formula & space group & case & theory & remark & E_f [eV] \\
\hline
AgGa7 & Fm-3m, cubic & neutral interstitial H, Ag-rich limit, 32-atom supercell & DFT (r2SCAN) & doubtful: it includes the strain energy of another functional's geometry & 0.76 \\
NiAu2In & P4/mmm, tetragonal & neutral Ni-on-In antisite defect, supercell size: 32 atoms, reference: pure elements & DFT (r2SCAN) & - & 0.88 \\
Sr2Mg6Zn3 & P31m & neutral Sr vacancy, 33-atom cell, from the pure elements & DFT (r2SCAN) & - & 2.70 \\
SrSn2As2 & R-3m, rhombohedral & neutral vacant As site, As-rich growth conditions & r²SCAN+rVV10 & - & 2.41 \\
PbCdSn2Se4 & Pmmm, orthorhombic & neutral Pb-on-Se antisite defect (next to 2 Cd and 4 Sn), supercell size: 32 atoms, reference: pure elements & DFT-PBEsol & doubtful & 1.89 \\
CaMg6Cu6 & C2/m, monoclinic & neutral vacant Cu site (site 2 of 2), supercell size: 26 atoms, reference: pure elements & PET-OMat-S (machine-learned potential) & - & 1.02 \\
Ta6Zn7 & R-3m, rhombohedral & neutral vacant Ta site, 6c site (0, 0, 0.35), under Ta-rich conditions & DFT (r2SCAN) & - & 2.79 \\
Mg7TiH16 & Fm-3m, cubic & neutral vacant Mg site (site 1 of 2), supercell size: 24 atoms, reference: pure elements & LAK & doubtful: it includes the strain energy of another functional's geometry & 1.77 \\
Y2GaSi2 & P4/mbm, tetragonal & neutral interstitial H, supercell size: 30 atoms, reference: pure elements & DFT-PBEsol & - & 0.12 \\
Cd2HgS2Te & Imm2, orthorhombic & neutral vacant Cd site, supercell size: 30 atoms, reference: pure elements & DFT-PBEsol & - & 2.79 \\
W3MoGe2Si6 & C2/m, monoclinic & neutral vacant Ge site, supercell size: 36 atoms, reference: pure elements & DFT (r2SCAN) & - & 1.78 \\
VWRh6 & P-6m2 & neutral Rh vacancy (site 1 of 2), 24-atom cell, from the pure elements & hybrid DFT (HSE06) & doubtful: it includes the strain energy of another functional's geometry & 2.86 \\
Ba3Bi4O12 & Im-3, cubic & neutral vacant O site, supercell size: 38 atoms, reference: pure elements & hybrid DFT (HSE06) & doubtful: it includes the strain energy of another functional's geometry & 0.85 \\
RbAg2PS2Se2 & C2, monoclinic & neutral vacant S site, supercell size: 32 atoms, reference: pure elements & DFT (LDA) & doubtful: it includes the strain energy of another functional's geometry & 1.64 \\
Ni6AuCu2Sn3 & I4/mmm, tetragonal & neutral Sn-on-Cu antisite defect, supercell size: 24 atoms, reference: pure elements & hybrid DFT (HSE06) & doubtful: it includes the strain energy of another functional's geometry & 0.49 \\
TiMnFe4 & F-43m, cubic & neutral vacant Fe site, supercell size: 24 atoms, reference: pure elements & SevenNet-l3i5 (machine-learned potential) & - & 1.21 \\
Sr3MnN3 & P63/m & neutral Sr vacancy, Sr-rich & DFT (r2SCAN) & - & 2.31 \\
ScInGa2N4 & C2/m, monoclinic & neutral vacant Ga site, supercell size: 32 atoms, reference: pure elements & DFT-PBEsol & doubtful & 5.30 \\
Pd6AuSn12 & R-3, rhombohedral & neutral vacant Pd site, supercell size: 38 atoms, reference: pure elements & hybrid DFT (HSE06) & doubtful: it includes the strain energy of another functional's geometry & 1.76 \\
Ag8Ga & I4/mmm, tetragonal & neutral interstitial H, Ga-rich limit, 27-atom supercell & r²SCAN-L & doubtful: it includes the strain energy of another functional's geometry & 0.75 \\
Mo2Se3Te & P3m1 & neutral Mo-on-Se antisite (site 2 of 3), 24-atom cell, from the pure elements & PET-OMAD-S (machine-learned potential) & doubtful: it includes the strain energy of another functional's geometry & 4.88 \\
Ta5NbC6 & P-3m1 & neutral B interstitial, 48-atom cell, from the pure elements & DFT-PBEsol & - & 3.34 \\
Zn4SSeTe2 & Pmm2, orthorhombic & neutral vacant S site, supercell size: 32 atoms, reference: pure elements & DFT-PBEsol & - & 3.61 \\
Hg4S3Se & P3m1, trigonal & neutral S-on-Se antisite defect (site 2 of 2), supercell size: 48 atoms, reference: pure elements & DFT-PBEsol & - & -0.03 \\